Calculated properties

* As₂PtSr₂ in C2/m: r²SCAN+rVV10 energy above hull 44 meV/atom, cohesive energy 4.39 eV/atom, states at Fermi level 0.34 per eV per atom, unenhanced Sommerfeld coefficient 3.95 mJ/(mol K²), density 6.78 g/cm³, formation energy with spin-orbit coupling -1.154 eV/atom
* MgScZn₄ in F4̄3m: r2SCAN energy above hull 37 meV/atom, cohesive energy 2.20 eV/atom, states at Fermi level 0.33 per eV per atom, unenhanced Sommerfeld coefficient 4.62 mJ/(mol K²), density 5.61 g/cm³